Computed values

crystal	space group	case	functional	result
Zr4ReZn3	P4/mmm	-	r2SCAN	states at the Fermi level per eV per atom of its element (Zr 4d) 0.54; states at the Fermi level per eV per atom of its element (Re 5d) 0.24; states at the Fermi level per eV per atom of its element (Zn 3d) 0.009
Sc2MgInC	P4/mmm	-	r2SCAN	bulk modulus 92 GPa
Sr2SnTe2S2	P2_1/m	electrons as charge carriers	HSE06 + SOC	highest power factor over relaxation time (with a coefficient of at least 100 microvolt per K, 900 K) 34 ×10¹⁰ W/(m K² s)
NH2TeF5	P2_1	-	r²SCAN+rVV10	distance to the next valence band 0.00 eV